DFT results

crystal & method & remark & result & observed \\
\hline
4H-SiC(0001) covered by TaPt2 & r²SCAN with HSE06 band edges & this method failed its lab check & electron barrier 1.47 eV; hole barrier 1.67 eV & - \\
GaSb(001) covered by LaZn4 & r²SCAN with HSE06 band edges & this method failed its lab check & electron barrier 0.12 eV; hole barrier 0.42 eV & - \\
Cmcm ZrSi2(010) deposited on P-31m PbSb2O6(10-12) & r²SCAN+rVV10 with HSE06 band edges & this method failed a lab check: a barrier's change between two metals on one substrate & electron barrier 0.10 eV; hole barrier 3.11 eV & - \\
AlGaSb2(001) covered by NiSi2 & r²SCAN with HSE06 band edges & this method failed a lab check: a barrier's change between two contacts on one III–V crystal; this method failed a lab check: a barrier's change between two nitrides or other such compounds on Si or Ge & electron barrier 0.523 eV; hole barrier 0.325 eV & - \\
CdSe(0001) covered by Mo2N & r²SCAN with HSE06 band edges & this method failed its lab check & electron barrier -0.46 eV; hole barrier 1.88 eV & - \\
P-42_1c Pd4Se(001) deposited on Pnma SrCO3(101) & r²SCAN+rVV10 with HSE06 band edges & this method failed a lab check: a barrier's change between two metals on one substrate & electron barrier 3.12 eV; hole barrier 3.28 eV & - \\
Pm-3m MgAg(100) deposited on Pmc2_1 AlGaN2(010) [wurtzite (10-10)] & r²SCAN+rVV10 with HSE06 band edges & this method failed a lab check: a barrier's change between two metals on one substrate & electron barrier 1.77 eV; hole barrier 2.62 eV & - \\
Ir(111) on Nb2O5(111) (B-type pentoxide structure) & r²SCAN+rVV10 with HSE06 band edges & - & electron barrier 0.87 eV & - \\
Im-3m Fe(100) deposited on Fm-3m NaI(100) & r²SCAN+rVV10 with HSE06 band edges & this method failed a lab check: a barrier's change between two metals on one substrate & electron barrier 1.27 eV; hole barrier 3.20 eV & - \\
P2_1/m ZrTe3(001) deposited on I4/m Ba2CaWO6(110) & r²SCAN+rVV10 with HSE06 band edges & this method failed a lab check: a barrier's change between two metals on one substrate & electron barrier 2.08 eV; hole barrier 2.16 eV & - \\
Cu3Au(111) on Nb2O5(111) (B-type pentoxide structure) & r²SCAN+rVV10 with HSE06 band edges & - & electron barrier 0.55 eV & - \\
Ge(110) covered by Pt & r²SCAN with HSE06 band edges & - & electron barrier 0.622 eV; hole barrier 0.0304 eV & Pt on Ge: Schottky barrier for electrons 0.58 eV (n-type, I-V) \\
WSSe monolayer (S side down) on a VTe2 electrode & r²SCAN+rVV10 with HSE06 band edges & this method failed a lab check: a barrier's change between two contacts, against spectra & electron barrier 0.850 eV; hole barrier 1.08 eV & - \\
Cu(111)/LaAlO3(10−10) interface & r²SCAN+rVV10 with HSE06 band edges & - & electron barrier 1.72 eV & - \\
SrSi on Si(110) & r²SCAN with HSE06 band edges & - & electron barrier 0.449 eV; hole barrier 0.670 eV & - \\
I4/mmm TiH2(101) on Immm Sr2PdO3(001) & r²SCAN+rVV10 with HSE06 band edges & this method failed a lab check: a barrier's change between two metals on one substrate & electron barrier 0.43 eV; hole barrier 1.60 eV & - \\